{"formula": "Na2ZnSi3O8", "sg": "P21", "xc": "DFT-HSE06", "high-frequency dielectric constant": 2.42, "refractive index": 1.55, "birefringence": 0.023, "sub-bandgap reflectance": 0.047, "electronic polarizability α_e [Å³ per formula unit]": 13.5}
{"formula": "Ni5Ir", "sg": "P-62m", "case": "(0001) plane strained biaxially by +1.5%, remaining dimensions unchanged", "xc": "DFT-PBEsol", "mean distance to the closest neighbouring atom [Å]": 2.520, "minimum first-shell distance around Ni [Å]": 2.519, "longest Ni–neighbour distance in the first coordination sphere [Å]": 2.560}